Calculated properties

Tl3U3ZrS8 (R-3m) by r²SCAN+rVV10 => electrons per atom (filled shells, Tl 6s) 1.9, band centre from the Fermi level (filled shells, Tl 6s) -5.81 eV, electrons per atom (filled shells, Tl 6p) 0.9, electrons per atom (filled shells, U 6d) 2.2, electrons per atom (filled shells, U 5f) 3.0, band centre from the Fermi level (filled shells, U 5f) -0.96 eV
Ca3PdIn3Sn2 (P-62m) by DFT (r2SCAN) => electrons per atom (filled shells, Pd 4d) 9.4, band centre from the Fermi level (filled shells, Pd 4d) -2.93 eV, electrons per atom (filled shells, In 5s) 1.2, band centre from the Fermi level (filled shells, In 5s) -5.63 eV, electrons per atom (filled shells, In 5p) 2.4, band centre from the Fermi level (filled shells, In 5p) -2.74 eV
ScNi4Zn (F-43m) by DFT (r2SCAN) => electrons per atom (filled shells, Sc 3d) 2.1, band centre from the Fermi level (filled shells, Sc 3d) -2.43 eV, electrons per atom (filled shells, Ni 3d) 8.9, band centre from the Fermi level (filled shells, Ni 3d) -2.00 eV, electrons per atom (filled shells, Zn 3d) 10, band centre from the Fermi level (filled shells, Zn 3d) -7.34 eV
Nb4MoS10 (R3m) by r²SCAN+rVV10 => electrons per atom (filled shells, Nb 4d) 4.0, electrons per atom (filled shells, Mo 4d) 5.1, band centre from the Fermi level (filled shells, Mo 4d) -3.40 eV, electrons per atom (filled shells, S 3p) 4.4, band centre from the Fermi level (filled shells, S 3p) -3.29 eV
TlMgVCl6 (C2/c) by r²SCAN+U+rVV10 => electrons per atom (filled shells, Tl 6s) 2.0, band centre from the valence band top (filled shells, Tl 6s) -3.06 eV, electrons per atom (filled shells, Tl 6p) 0.7, electrons per atom (filled shells, V 3d) 3.4, band centre from the valence band top (filled shells, V 3d) -1.89 eV, electrons per atom (filled shells, Cl 3p) 5.5
Sr2Pd5Sn3 (Ibam) by DFT (r2SCAN) => electrons per atom (filled shells, Pd 4d) 9.5, band centre from the Fermi level (filled shells, Pd 4d) -2.92 eV, electrons per atom (filled shells, Sn 5s) 1.5, band centre from the Fermi level (filled shells, Sn 5s) -7.65 eV, electrons per atom (filled shells, Sn 5p) 2.9, band centre from the Fermi level (filled shells, Sn 5p) -2.90 eV
Ba3SrGa (P42/mnm) by DFT (r2SCAN) => electrons per atom (filled shells, Ba 5p) 6.0, band centre from the Fermi level (filled shells, Ba 5p) -14.56 eV, electrons per atom (filled shells, Ga 4s) 1.6, band centre from the Fermi level (filled shells, Ga 4s) -5.56 eV, electrons per atom (filled shells, Ga 4p) 3.2, band centre from the Fermi level (filled shells, Ga 4p) -1.06 eV
CH5O3P (P21/c) by r²SCAN+rVV10 => electrons per atom (filled shells, O 2p) 5.0, band centre from the valence band top (filled shells, O 2p) -2.53 eV